Fe13Ge3 in Pm-3m, #221
functional: PBEsol
current-weighted carrier mean free path ℓ (300 K): 6.7 nm
conductivity spin polarization (σ_maj − σ_min)/(σ_maj + σ_min): 60 %

γ′-Fe3NPt
functional: PBEsol
current-weighted carrier mean free path ℓ (300 K): 8.3 nm
conductivity spin polarization (σ_maj − σ_min)/(σ_maj + σ_min): 54 %

hexagonal manganese antimonide
functional: PBEsol
current-weighted carrier mean free path ℓ (300 K): 7.4 nm
conductivity spin polarization (σ_maj − σ_min)/(σ_maj + σ_min): 53 %

L12 FeNi3
functional: PBEsol
current-weighted carrier mean free path ℓ (300 K): 66 nm
conductivity spin polarization (σ_maj − σ_min)/(σ_maj + σ_min): 92 %